First-principles data

When the barium gallium boride BaGa2B2 (space group I4/mmm, #139) is calculated with PET-OMat-S (machine-learned potential), the conventional cell volume (10 atoms) is 175.7 Å³ and the volume per atom is 17.57 Å³.